Computed values

Within r2SCAN+rVV10, La2MgSb4 [P-4m2] is found to have an interband ε2 (3 eV) of 15 and an interband ε2 (5 eV) of 8.4. TiSn$_{4}$S$_{8}$Se$_{2}$ [C2/m, no. 12] was studied in PET-OMAD-S+D3(BJ) (machine-learned potential), where its bulk modulus equals 45 GPa. KMnAlH$_{6}$ [P$\bar{6}$m2, no. 187] was studied in r²SCAN, where its nearest neighbours (Mn–H) equals 1.61 Å, its nearest neighbours (Al–H) equals 1.79 Å and its nearest neighbours (K–H) equals 2.74 Å. Within GGA-PBEsol, Sb2O3 [Fd-3m] is found to have a formation energy of -1.32 eV/atom. Measurements on Sb2O3 (Fd-3m) find a formation enthalpy of -166.6 kcal/mol (II, octahedral, 298 K). C$_{6}$H$_{7}$NS [Pc, no. 7] was studied in r2SCAN+rVV10, where its elastic constant (C11) equals 47.0 GPa, its elastic constant (C12) equals 18.8 GPa, its elastic constant (C13) equals 11.4 GPa, its elastic constant (C22) equals 34.6 GPa, its elastic constant (C23) equals 15.8 GPa and its elastic constant (C33) equals 12.4 GPa. Within PBEsol+DMFT, Mn3CuAl4 [P4/mmm] is found to have a largest lasting moment of a d shell in the paramagnet of 2.262 μB and a largest instantaneous moment of a d shell of 2.761 μB. Pd$_{2}$AuZn$_{9}$ [P4/mmm, no. 123] was studied in r²SCAN, where its states at Fermi level with spin-orbit coupling equals 0.28 per eV per atom. AsSeCl [P21/m] was studied in r2SCAN+D3(BJ), where its electron effective mass equals 0.57 m_e. Ta4GeB2As [P-6m2] was studied in r²SCAN (remark: metallic, and in good metals electrons carry most of the heat), where its bulk over shear modulus equals 1.91, its longitudinal sound speed equals 5.28 km/s, its transverse sound speed equals 2.93 km/s, its mean sound speed equals 3.27 km/s, its Debye temperature equals 397 K and its minimum lattice thermal conductivity equals 1.0 W/(m K). Sb$_{3}$O$_{4}$F [P2$_{1}$/c, no. 14] was studied in r2SCAN shifted to the HSE06 gap, where its refractive index at 589 nm (along b) equals 2.06, its refractive index at 589 nm (nearly perpendicular to the ab plane) equals 2.11 and its refractive index at 589 nm (at 10° from a) equals 2.12. Within r2SCAN+rVV10, single-layer WSSe (Se side down)/Mo (111) is found to have a unrelaxed work of separation of 1.10 J/m², a spacing of 2.29 Å, a work function of the contact of 4.08 eV and a change of vacuum level on adding the sheet of 0.645 eV. Li$_{3}$LuO$_{3}$ [R$\bar{3}$, no. 148] was studied in HSE, where its magnetic moment equals 0.00 μB/atom.